Task: estimate the DFT-r2SCAN result for PdRhNiV in I4̄m2.
Answer: mean sphere-integrated spin moment per V atom 0.76 Bohr magnetons